Computed values

| crystal | symmetry | method | convex hull distance ΔE_hull [meV atom⁻¹] | atomisation energy per atom [eV atom⁻¹] | mass density [g/cm3] | heat of formation with spin-orbit effects included [eV atom⁻¹] |
|---|---|---|---|---|---|---|
| I2 Pb1 Sb1 Y1 | P3m1, #156 | r2SCAN+rVV10 | 72 | 3.63 | 6.09 | -0.949 |
| Na2HfSnS4 | P2/m | DFT-r2SCAN | 65 | 4.30 | 4.46 | -1.342 |